DFT results

Formula	Space group	Method	Result
TiAuGa	F-43m, #216	r²SCAN	unit cell volume (Z = 4) 221.3 Å³
BaLa2Ta2N6	I4/mmm, #139	r²SCAN	unit-cell volume 355.3 Å³; number of atoms in the cell 22; volume per atom 16.15 Å³
PtNi2Pb	I-4m2	r²SCAN	unit cell volume 117.7 Å³; number of formula units Z 2
Ca2ScAgS4	P2/m, #10	HSE	unit-cell volume (8 atoms) 169.0 Å³